Simulation summary

| Crystal | Symmetry | Method | Colour CIELAB (L*) | Colour CIELAB (a*) | Colour CIELAB (b*) | Colour CIELAB (C*) |
|---|---|---|---|---|---|---|
| tetragonal IrHf4Si | P4/mcc | r2SCAN | 77 | 1 | 6 | 6 |
| tetragonal Zn5Fe4 | I4/mmm | r2SCAN | 79 | 0.00 | 6 | 6 |